DFT results

We ran HSE06 on Pb2MgSnTe4 (R3m) (-1% biaxial strain in the (11-20) plane) and found that its a-axis lattice constant is 4.457 angstrom, its c lattice constant is 43.54 angstrom, its mass per unit volume is 7.037 g/cm^3, its mean nearest-neighbour distance is 3.097 angstrom, its min. Te–1NN distance is 2.971 angstrom and its maximum distance from Te to its first-shell neighbors is 3.266 angstrom. We ran r2SCAN on Cd5ZnSe5Te (P3) and found that its a-axis lattice constant is 7.500 angstrom, its c lattice constant is 7.079 angstrom, its mass per unit volume is 5.537 g/cm^3 and its mean nearest-neighbour distance is 2.591 angstrom. Experiment gives ZnSe (F-43m) a = 5.668 Å (300 K). We ran PBE+D3 on zincblende ZnSe and found that its a-axis lattice constant is 5.656 angstrom. When KTl3I4 (Cmmm) is calculated with PBEsol, the a-axis lattice constant is 9.797 angstrom, the lattice constant b is 13.84 angstrom, the c lattice constant is 4.888 angstrom, the mass per unit volume is 5.812 g/cm^3 and the mean nearest-neighbour distance is 3.455 angstrom.